First-principles data

When NpCm2O6 in P-3m1 is calculated with DFT (r2SCAN), the total moment μ_tot is 0.00 μB per formula unit.
We ran DFT (r2SCAN) on CrCmOS2 in C2/m and found that its total moment μ_tot is 0.00 μB per formula unit.
We ran r2SCAN+rVV10 on RaCm2Si2S8 in Cc and found that its total moment μ_tot is 14 μB per formula unit and its magnetization is 0.51 T.
We ran r2SCAN+rVV10 on FrCmSe2 in R-3m and found that its total moment μ_tot is 0.00 μB per formula unit.